First-principles data

compound  space group  case  experiment  theory  remark  result
ilmenite-type magnesium metastannate  #148  O vacancy defect  -  the study of a defect in DD-RSH-CAM (with r²SCAN+rVV10's lattice and size correction)  -  donor ionisation energy EC − ED calculated with DD-RSH-CAM 2.29 eV; distance of the deepest charge transition level from the closer band edge, calculated with DD-RSH-CAM 2.57 eV
BiScS2  #1  -  -  r²SCAN+rVV10 and r²SCAN  signs depend on the cell's orientation  piezoelectric constant e21 0.08 C/m²; piezoelectric constant e22 -0.05 C/m²; piezoelectric constant e23 0.14 C/m²; piezoelectric constant e24 0.47 C/m²; piezoelectric constant e25 -0.30 C/m²; piezoelectric constant e26 -0.04 C/m²
triiron aluminide (Fe3Al)  #225  -  saturation moment per atom 1.3 μB  WC  -  magnetic moment 1.49 Bohr magnetons per atom
GeB4O8  #5  -  -  r²SCAN  -  shear modulus 108 GPa; modulus of elasticity 254 GPa
KBa2P5O15  Pc  -  -  r²SCAN + SOC  -  valence-band spin-splitting energy 0.00 meV; conduction band spin-splitting energy 0.00 meV
Zn16Se15I  #8  -  -  r²SCANh  -  theoretical density 5.18 g/cm³; energy relative to the most stable decomposition products 71 meV atom⁻¹
SmNiGe3  #65  -  -  r²SCAN  -  B0 105 GPa
CaAu6Al4  P-6m2  -  -  r²SCAN  -  3d-projected local density of states at the Fermi level per eV per calcium atom 0.40; 5d-projected local density of states at the Fermi level per eV per gold atom 0.088; 3p-projected local density of states at the Fermi level per eV per aluminum atom 0.35
ordered AgSn0.5Ge0.5Cl3  #146  -  -  GGA-PBEsol  -  C33 14.76 GPa; C44 2.59 GPa; Poisson's ratio (Voigt–Reuss–Hill average) 0.442; longitudinal wave velocity of the polycrystalline aggregate 2.048 km/s; shear sound speed (polycrystalline) 0.662 km/s; θD from elastic constants 75.54 K
Cd3Mg3SSe5  #8  -  -  HSE  -  volume per atom 27.0 Å3/atom
orthorhombic Mo5TeO16  -  -  -  r²SCAN  -  shear modulus 51 GPa; modulus of elasticity 125 GPa
Fe10OF19  #38  -  -  r²SCAN+U  -  Vzz(O) -4.55 ×10²¹ V/m²; asymmetry parameter η of the O EFG tensor 0.47; magnitude of CQ(O) 2.82 MHz; highest zero-field quadrupole resonance frequency of the O nuclei 0.812 MHz
ordered Mg0.75Zn0.25O  #123  -  -  PBEsol on HSE06 bands + SOC  -  electron mobility (directional average, 300 K) 249.0 cm²/Vs; electron mobility in the ab plane at 300 K 257.2 cm²/Vs; c-axis component of the electron mobility tensor at 300 K 232.7 cm²/Vs; electron mobility along the stress direction at 300 K 257.2 cm²/Vs; average electron mobility perpendicular to the stress at 300 K 244.9 cm²/Vs
GeAsTe3  #11  (10-1) facet, terminated by Te over Te and Ge  -  r²SCAN+rVV10  -  change in distance of the outermost Te atoms from the slab midplane on relaxation 0.03 Å
YCoC  #131  (001) facet, terminated by a half-occupied layer of Y over CoC  -  r²SCAN  -  E_surf 2.16 J/m2
AgGaSn  #69  cell parameters taken from CuGaSn  -  GGA-PBEsol  -  average DOS within approximately ±0.2 eV of the Fermi level 0.367 states/eV per atom; Drude ħω_p (rms average over x, y and z) 8.070 eV; directionally averaged resistivity–mean free path product 8.712 10⁻¹⁶ Ω m²
Ti3Ga4  I4/mmm  -  -  r²SCAN  -  magnetic moment 0.00 Bohr magnetons per atom
RbAg3F6  #65  -  -  SevenNet-l3i5 (machine-learned potential)  -  formation energy -1.51 eV per atom
Zr3V4Fe2  P-1  -  -  r²SCAN  -  g(EF) 0.79 per eV per atom
Sc2Ti3TaN6  C2/m  -  -  r²SCAN  -  B0 276 GPa
BeMnO2  #122  -  -  r²SCAN+SOC  not the ground state  largest on-site spin moment 4.458 μB; largest magnitude of the atomic orbital moment μL 0.000 μB
ordered Hg0.25Cd0.75Te  #115  Cd vacancy defect, 2f position, fractional coordinates 0.5, 0.5, 0.25, optimal growth conditions for forming this defect  -  r²SCAN+rVV10 with HSE06 band edges  -  formation energy (charge -2, Fermi level at VBM) 2.14 eV
RbBeI3  C2/m  -  -  r²SCAN+rVV10  -  ω_max 495 1/cm; highest long-wavelength LO phonon frequency ωLO 495 1/cm; mean phonon frequency 135 1/cm; TD derived from the average phonon frequency 259 K; width of the widest forbidden frequency range between phonon bands 168 1/cm; energy of zero-point lattice vibrations 25.1 meV atom⁻¹
MgPt3O6  #65  -  -  r²SCAN  -  formation energy -1.13 eV per atom
V2CAs  P63/mmc  (10-11) surface  -  r²SCAN  -  E_surf 1.79 J/m2
Na2Cr2TiS6  #12  -  -  r²SCAN  without LO-TO splitting  maximum zone-center phonon frequency (no LO-TO splitting) 369 1/cm
rock-salt lanthanum nitride  -  -  -  r²SCAN  has imaginary modes  frequency of the most unstable phonon mode -196 1/cm
Pt3Ni2CuAl6  #65  -  -  PET-OMat-S (machine-learned potential)  -  B0 162 GPa
Mn5Si3-type Y5Si3  -  neutral Si vacancy defect, silicon chemical potential at its upper limit  -  r²SCAN  -  unrelaxed formation energy E_f 3.33 eV
chalcopyrite silver gallium telluride  -  neutral Ga vacancy defect, gallium chemical potential at its upper limit  -  r²SCAN+rVV10  -  unrelaxed formation energy E_f 3.02 eV
HfAg2  #191  -  -  PET-OMat-S (machine-learned potential)  without LO-TO splitting  maximum zone-center phonon frequency (no LO-TO splitting) 173 1/cm
bcc iron  #229  -  C44 112 GPa (bcc, single crystal, 298 K)  DFT-LDA  -  C33 360 GPa; C44 153 GPa; C66 153 GPa